Sc3CoIn2 (P4/mmm) | PBEsol | magnetic moment: 0.03 μB per atom
PbMg7S8 (F-43m) | HSE06 | magnetic moment: 0.00 μB per atom